When Ba3 Hf1 O5 (P4/mmm) is calculated with a fit to the RPA's screening (on r2SCAN's bands), the screening wavenumber is 1.36 Å⁻¹.